First-principles data

| formula | space group | functional | HSE06 frequency of the softest zone-centre optic mode (negative when imaginary) [cm-1] | maximum HSE06 phonon frequency at Γ (no NAC) [cm-1] | lowest phonon frequency at cell-doubling wavevectors (HSE06, negative if imaginary) [cm-1] | HSE06 most negative phonon frequency (0 if no imaginary modes) [cm-1] | upper limit of the phonon spectrum calculated with HSE06 [cm-1] | ⟨ω_ph⟩ (HSE06) [cm-1] |
|---|---|---|---|---|---|---|---|---|
| orthorhombic zinc beryllium oxide ZnBeO2 | Pna2_1, no. 33 | harmonic phonons in HSE06 (as a correction to r2SCAN's) | 130 | 822 | 100 | 0 | 918 | 465 |